Simulation summary

| Crystal | Symmetry | Case | Theory | Remark | Result |
|---|---|---|---|---|---|
| LiMnH3 | Pmmn | - | r²SCAN | - | abs. cross section per particle volume (small sphere in water, 400–700 nm) 20 μm²/μm³; abs. cross section per particle volume (small sphere in water, 700–1350 nm) 6.7 μm²/μm³ |
| Mg1 P4 Si2 Zn1 | I4̄ | - | DD-r²SCANH with spin-orbit coupling | - | offset of the lowest direct gap above the band gap computed with DD-r²SCANH 0.00 eV |
| Ti₂AlN(0001) [P6₃/mmc]/germanium dioxide (101̄1) [P3₁21] interface | - | - | r²SCAN+rVV10 | this method failed a lab check: work of separation | ideal work of separation 3.37 J m⁻² |
| gallogermanate iodide sodalite (Na₄Ga₃Ge₃O₁₂I) | - | - | r²SCAN | - | minimum germanium–oxygen bond distance d_min 1.75 Å; minimum gallium–oxygen bond distance d_min 1.83 Å; minimum sodium–oxygen bond distance d_min 2.28 Å; minimum sodium–iodine bond distance d_min 3.03 Å |
| CaZrSi2O7 | C2 | Al on Si's site | r²SCAN with HSE06 band edges | - | 0–0 transition energy for electron capture starting from charge state 0 5.36 eV; lattice reorganization energy λ (e⁻ capture, initial q = 0) 1.19 eV; average phonon energy for electron capture in charge state 0 65 meV; lower-bound Huang-Rhys factor for capture of an electron by the defect with charge 0 18.3; classical barrier for nonradiative electron capture in the 0 charge state 3.65 eV; vertical emission energy for radiative electron capture by the 0 state 4.17 eV |
| lanthanum scandate (001) [Pnma]/gold(110) [Fm3̄m] interface | - | - | r²SCAN+rVV10 | this method missed its lab check | ion-clamped dielectric constant of the film perpendicular to its plane 4.73 |
| Sb2 Sc6 W1 | P6̄2m | - | r²SCAN | - | computed electronic band gap 0.0 eV |
| SmAuCd | P-62m | (30-32) surface | r²SCAN | - | electron work function 3.5 eV |
| yttrium platinum antimonide (110) [F4̄3m]/PZT 50/50 (100) [I4mm] [perovskite (110)] interface | - | - | r²SCAN+rVV10 | - | shortest distance across the interface 2.17 Å |
| potassium niobate/strontium stannate interface (substrate: KNbO₃(001)) | - | - | a dielectric-dependent hybrid + spin-orbit coupling | - | ΔEv (KNbO₃ relative to SrSnO₃) 0.671 eV; computed bandgap of KNbO₃ 2.889 eV; computed bandgap of SrSnO₃ 4.494 eV |
| Ruddlesden–Popper Sr₃Ti₂O₇ | I4/mmm | interstitial Sr | HSE | further charges may be stable | double donor level (2+/+) above Ev 3.46 eV; double donor level (2+/+) below Ec 0.00 eV; donor level (+/0) above Ev 3.46 eV; donor level (+/0) below Ec 0.00 eV |
| In1 Mn4 Nb1 | F4̄3m | - | r²SCAN | - | lowest q = 0 optical phonon frequency ν_opt (minus sign if imaginary) -59.67 cm-1 |
| Ag2 Ge1 Hg1 S2 Te2 | C2 | holes | HSE06 + spin-orbit coupling | - | 300 K Seebeck coefficient when doped to 1e+18 carriers per cubic centimeter 403 μV/K; 300 K Seebeck coefficient when doped to 1e+19 carriers per cubic centimeter 220 μV/K; 300 K Seebeck coefficient when doped to 1e+20 carriers per cubic centimeter 120 μV/K; 300 K Seebeck coefficient when doped to 1e+21 carriers per cubic centimeter 67 μV/K |
| CaYNi2 | Amm2 | - | r²SCAN | - | real part of the dielectric constant at a wavelength of 633 nm -2.4; ε″(633 nm) 17 |
| monolayer PbBi₂Te₄ stacked on monolayer bismuth oxyiodide | - | - | r²SCAN+rVV10 with HSE06 band edges | - | ΔEc (PbBi₂Te₄ relative to BiOI) -0.146 eV |
| LiTa3O8 | C2/c | (110) surface, ending in O over O, from the bulk band edges | HSE | - | surface EA 5.2 eV |